r2SCAN meta-GGA gives SrLa4Au5 (P4/mmm) an elastic stiffness constant C11 of 92.7 GPa, an elastic stiffness constant C12 of 47.5 GPa, an elastic stiffness constant C13 of 48.3 GPa, an elastic stiffness constant C33 of 97.9 GPa, an elastic stiffness constant C44 of 19.0 GPa and an elastic stiffness constant C66 of 22.4 GPa.